Simulation summary

With DFT (r2SCAN), we obtain for K4ReO5 (potassium rhenium oxide) (I4, tetragonal) an enthalpy of formation of -1.79 eV per atom.

Calculations on ScAlO3 (scandium aluminum oxide) (P21/m, monoclinic) with HSE06+BSE yield an Eb (lowest direct exciton) of 1.337 eV, an excitation energy of the lowest-lying bright excitonic state of 5.700 eV and an index of refraction at 589 nm (excitons included) of 1.925.

Calculations on the (100) face of Ca-Mn-Sn compound CaMnSn (P4/nmm, tetragonal) (half a plane of CaMnSn termination above CaMnSn, from the bulk band edges) with DFT (r2SCAN) yield an E_vac − E_CBM of 3.48 eV.

Calculations on Hf6AlBi2 (P-62m) with DFT (r2SCAN) yield an enthalpy of formation of -0.29 eV per atom.

Calculations on a-Sr0.6Si0.35Al0.05O1.07N0.2 with DFT (r2SCAN) (remark: a learned potential made the glass) yield an E_form of -2.822 eV per atom.

With DFT (r2SCAN), we obtain for ScAg8As (scandium silver arsenide) (Cmcm, orthorhombic) a mass density of 9.17 g/cm³, an energy relative to competing phases of 80 meV per atom, a cohesive energy of the solid of 3.22 eV per atom and a D(EF) of 0.29 per eV per atom.

Calculations on amorphous Ge28Ga25Se33Te14 with r²SCAN+rVV10 (remark: a learned potential made the glass) yield a ρ of 5.041 g/cm³, a Young modulus of 40.124 GPa, an average coordination number Z of 3.267, a mean bond length of 2.523 Å and an E_form of -0.260 eV per atom.

Calculations on CaCuO2 (calcium copper oxide) (Cmmm, orthorhombic) with DFT (r2SCAN) yield an AFM–PM transition temperature TN of 152 K, a magnetic transition temperature (MFA) of 400 K, a TCW of -351 K, a magnon bandwidth of 334 meV, a max. magnon speed of 110 km s⁻¹ and a smallest spin wave velocity of 18 km s⁻¹.